Within MS1, K2MgZnAu2Se4 [C222, #21] is found to have a volume of 27.4 Å³ per atom.
C replacing N in Ca3VN3 [Cmcm, #63] (8g site at (0.19, 0.62, 0.25), under growth conditions most favorable to the defect) was studied in r2SCAN with HSE06 band edges, where its formation energy with Fermi level in mid gap equals 1.20 eV.
Fe2Pd6Au [C2/m, #12] was studied in r2SCAN, where its magnetic moment equals 0.94 μB per atom.
ZnMn2SiS5 [Pmn2_1, #31] was studied in r2SCAN+rVV10, where its density equals 3.46 g/cm³, its energy above competing phases equals 33 meV/atom and its cohesive energy equals 4.14 eV/atom.
Within r2SCAN, Sr2CoGa6 [C2/m, #12] is found to have an energy above hull of 147 meV/atom, a cohesive energy of 3.15 eV/atom and a density of 5.66 g/cm³.
Within GAM, Ba4AgAu2Bi [R3m, #160] (ordered, space group R3m, 25% unlike pairs) (remark: doubtful: it includes the strain energy of another functional's geometry) is found to have an energy relative to the R-3m order of -4.108 meV/atom.
Li7BiO6 [R3, #146] was studied in rVV10 (remark: doubtful), where its hole mass (harmonic mean over directions) equals 2.848 m_e.
Ba2CaSnS4 [P2/m] was studied in r2SCAN+rVV10, where its bulk over shear modulus equals 1.86, its longitudinal sound speed equals 4.68 km/s, its transverse sound speed equals 2.62 km/s, its mean sound speed equals 2.92 km/s, its Debye temperature equals 286 K and its minimum lattice thermal conductivity equals 0.60 W/(m K).
Within r2SCAN+rVV10, SeOF2 [Pca21] is found to have an electron effective mass of 1.10 electron masses.
Within PBEsol, Pd2NiPtSi2 [P2_1/m, #11] (periodic 2/2 multilayer) is found to have a formation energy of -0.71 eV per atom.
perovskite Ti3AlN was studied in r2SCAN, where its formation energy equals -1.05 eV per atom.
Within r2SCAN, Sr2Ru2Ga3 [C2/m, #12] is found to have a mean Bader charge (Sr) of 1.29 e, a mean Bader charge (Ru) of -1.06 e and a mean Bader charge (Ga) of -0.16 e.
Ag2ICl2 [Immm] was studied in r2SCAN+rVV10, where its reflectance (450 nm) equals 8 %, its reflectance (550 nm) equals 48 %, its reflectance (633 nm) equals 57 % and its reflectance (650 nm) equals 56 %.
An Ag-on-Zn antisite in kesterite Ag2ZnGeS4 [I-4, #82] was studied in r2SCAN with HSE06 band edges (remark: further charges may be stable), where its unpaired electrons (charge 0) equals 1 and its unpaired electrons (charge -1) equals 0.00.
K2CdHfSe4 [P2/m, #10] was studied in r2SCAN+rVV10, where its hole mass (along b) equals 0.24 m_e, its hole mass (at 4° from a) equals 1.1 m_e and its hole mass (at 4° from the normal to the ab plane) equals 4.8 m_e.
Within r2SCAN's bands fitted to HSE06's (with spin-orbit coupling), CdAlSbTe [R3m, #160] (temperature: 600, bands: hse06, doping: 20) is found to have a band gap of the bands used, in HSE06 with spin-orbit coupling, negative for an overlap of 1.52 eV.